First-principles data

MgRh4In3 (No. 65) was studied in BLYP, where its density of states within about 0.2 eV of the Fermi energy equals 0.202 states/eV per atom.
Within r²SCAN, the (110) ordered Hf0.8Zr0.2C surface (No. 87) (film 5.2 angstroms in thickness) is found to have a density of states within about 0.2 eV of the Fermi energy of 0.106 states/eV per atom.
Within r²SCAN, Ta3RuN4 (P-3m1) (on the lattice of Mo3RuN4) is found to have a density of states within about 0.2 eV of the Fermi energy of 0.469 states/eV per atom.
W4ZnGeC2 (No. 187) was studied in LDA, where its density of states within about 0.2 eV of the Fermi energy equals 0.434 states/eV per atom.
Within r²SCAN, MgMnSi (No. 129) (-1.2% uniaxial deformation along [001]) is found to have a density of states within about 0.2 eV of the Fermi energy of 0.521 states/eV per atom, an electron spin polarization in an energy window around EF of -21.21 % and a highest spin moment of any atom of 2.605 μ_B.
Within r²SCAN, Zr4PdAg (Cmmm) (on the lattice of Zr4PdCu) is found to have a density of states within about 0.2 eV of the Fermi energy of 0.523 states/eV per atom, a direction-averaged Drude plasma frequency of 3.746 eV and a bulk resistivity × MFP, directional mean of 19.27 10⁻¹⁶ Ω m².
VTiSiC3 (No. 156) (+1.2% [11-20]/[1-100] shear strain) was studied in GGA-PBEsol, where its density of states within about 0.2 eV of the Fermi energy equals 0.430 states/eV per atom, its E_strain equals 0.512 meV atom⁻¹ and its τ_shear equals 1.211 GPa.
ordered W0.8Mo0.2 (No. 69) (+0.8% uniaxial deformation along [010]) was studied in HSE, where its density of states within about 0.2 eV of the Fermi energy equals 0.351 states/eV per atom, its E_strain equals 1.145 meV atom⁻¹ and its uniaxial stress (tension positive) equals 2.901 GPa.
Within HSE, the (110) Hf2RuZn surface (No. 123) (film 13.6 angstroms in thickness) is found to have a density of states within about 0.2 eV of the Fermi energy of 0.396 states/eV per atom.
Within AM05, the (110) WRhPt3Ni surface (No. 63) (film 8.1 angstroms in thickness) is found to have a density of states within about 0.2 eV of the Fermi energy of 1.288 states/eV per atom, an electron spin polarization in an energy window around EF of -16.77 % and a highest spin moment of any atom of 0.573 μ_B.
A 2D sheet of Hf3SnSe6Te2 (No. 8) (1 ML) was studied in r2SCAN+D3(BJ)+SOC, where its density of states within about 0.2 eV of the Fermi energy equals 0.141 states/eV per atom.
Within TM, RuPt3Al4 (No. 123) is found to have a density of states within about 0.2 eV of the Fermi energy of 0.267 states/eV per atom.
ZrTi2Se6 (P-3m1) (-3.6% uniaxial strain along [1-100]) was studied in LDA, where its density of states within about 0.2 eV of the Fermi energy equals 0.290 states/eV per atom, its E_strain equals 10.09 meV atom⁻¹ and its uniaxial stress (tension positive) equals -4.149 GPa.
BaAg4La (No. 216) was studied in LAK, where its density of states within about 0.2 eV of the Fermi energy equals 0.906 states/eV per atom.
HfTi2Te6 (No. 162) (under biaxial strain of -1% in the (0001) plane) was studied in LDA, where its density of states within about 0.2 eV of the Fermi energy equals 0.475 states/eV per atom.
the (110) Hf2MoPd surface (No. 225) (film 6.9 angstroms in thickness) was studied in HSE, where its density of states within about 0.2 eV of the Fermi energy equals 0.598 states/eV per atom.
Within HSE, the (311) CaF2-type nickel disilicide surface (film 14.6 angstroms in thickness) is found to have a density of states within about 0.2 eV of the Fermi energy of 0.154 states/eV per atom.
MoRhCu2 (P4/mmm) was studied in GGA-PBEsol, where its density of states within about 0.2 eV of the Fermi energy equals 1.180 states/eV per atom, its average Fermi velocity equals 2.956 10⁵ m/s, its direction-averaged Drude plasma frequency equals 5.410 eV, its ħω_p,ab equals 5.881 eV, its intraband plasma energy for polarisation parallel to the c axis equals 4.316 eV and its bulk resistivity × MFP, directional mean equals 6.460 10⁻¹⁶ Ω m².
Within rMS-RPBEl, HfGa2 (P6/mmm) is found to have a density of states within about 0.2 eV of the Fermi energy of 0.177 states/eV per atom and an average Fermi velocity of 5.190 10⁵ m/s.
Within GGA-PBEsol, Ge2HgS2Te (No. 164) is found to have a density of states within about 0.2 eV of the Fermi energy of 0.205 states/eV per atom.
Within HSE, In2PtAg (No. 123) is found to have a density of states within about 0.2 eV of the Fermi energy of 0.249 states/eV per atom.
Pt2Al3 (I4/mmm) (on the lattice of Co2Al3) was studied in rSCAN, where its density of states within about 0.2 eV of the Fermi energy equals 0.189 states/eV per atom.
AgLaPt2Al2 (No. 164) was studied in r²SCAN, where its density of states within about 0.2 eV of the Fermi energy equals 0.502 states/eV per atom.
Ti2Ta2Nb2C3 (No. 12) was studied in r²SCAN, where its density of states within about 0.2 eV of the Fermi energy equals 0.389 states/eV per atom.